Simulation summary

DFT (r2SCAN) predicts that Sc₂Au₄ZnAl (space group R3̄m, no. 166) has a Sc 3d PDOS per atom integrated over occupied states of 2.0, a normalized first moment of the occupied Sc 3d projected density of states about EF of -2.72 eV, an Au 5d PDOS per atom integrated over occupied states of 9.6, a normalized first moment of the occupied Au 5d projected density of states about EF of -5.24 eV, a Zn 3d PDOS per atom integrated over occupied states of 10 and a normalized first moment of the occupied Zn 3d projected density of states about EF of -7.59 eV.